compound	space group	functional	remark	bulk over shear modulus	longitudinal sound speed [km/s]	transverse sound speed [km/s]	mean sound speed [km/s]	Debye temperature [K]	minimum lattice thermal conductivity [W/(m K)]
LiCrMo₂O₈	P-1	r²SCAN+U	-	1.92	5.09	2.82	3.14	398	1.1
C₈H₁₈N₂O₁₂Se₂V₂	P-1	r²SCAN+U+rVV10	-	2.93	3.96	1.92	2.15	298	0.94
VMnRh2	P4/mmm	DFT-r2SCAN	metallic, and in good metals electrons carry most of the heat	2.37	5.40	2.81	3.14	392	1.1
CuIn₄	P4/mmm	DFT-r2SCAN	metallic, and in good metals electrons carry most of the heat	2.99	3.28	1.58	1.77	183	0.43
Y₂Ni₃PdSi₄	P-4m2	DFT-r2SCAN	metallic, and in good metals electrons carry most of the heat	2.05	6.26	3.40	3.80	456	1.2
Eu₂Re₆S₁₁	R-3c	DFT-r2SCAN	-	1.94	3.70	2.05	2.28	251	0.59
SrLa5Te8	I-4	r²SCAN+rVV10	metallic, and in good metals electrons carry most of the heat	1.95	3.66	2.02	2.25	210	0.42
Ti₃Ni₂Pd₂As₄	Pm	DFT-r2SCAN	metallic, and in good metals electrons carry most of the heat	2.45	5.47	2.81	3.15	375	0.99